* a-Si0.67La0.26Al0.07O1.84: r2SCAN meta-GGA (remark: a learned potential made the glass) zero-frequency dielectric constant 8.505
* a-Zr0.59Si0.31La0.1O1.95: r2SCAN meta-GGA (remark: a learned potential made the glass) zero-frequency dielectric constant 16.462
* a-Zn0.64Sn0.29Ga0.07O1.32: r2SCAN meta-GGA (remark: a learned potential made the glass) zero-frequency dielectric constant 14.576
* amorphous Sn77Zn10Al8Ga5 oxide: r2SCAN meta-GGA (remark: a learned potential made the glass) zero-frequency dielectric constant 13.7